Cs₂NaYbI₆ (space group Fm3̄m, No. 225) by r2SCAN+rVV10 => states at Fermi level with spin-orbit coupling 0.65 per eV per atom
NdAu₂In₄ (space group Pnma, No. 62) by DFT (r2SCAN) => states at Fermi level with spin-orbit coupling 0.28 per eV per atom
Mg4IrAu3 (space group P4/mmm) by DFT (r2SCAN) => states at Fermi level with spin-orbit coupling 0.25 per eV per atom
Tl-2212 (Tl₂Ba₂CaCu₂O₈) by DFT (r2SCAN) => states at Fermi level with spin-orbit coupling 0.09 per eV per atom
LaCe₃Ac₄N₈ (space group R3̄m, No. 166) by DFT (r2SCAN) => states at Fermi level with spin-orbit coupling 0.64 per eV per atom
BaAu4Al8Ge (space group P4mm) by DFT (r2SCAN) => states at Fermi level with spin-orbit coupling 0.27 per eV per atom
Ca2BiSb2 (space group Immm) by r2SCAN+rVV10 => states at Fermi level with spin-orbit coupling 0.41 per eV per atom
Pd2IrTe2 (space group Ibam) by DFT (r2SCAN) => states at Fermi level with spin-orbit coupling 0.31 per eV per atom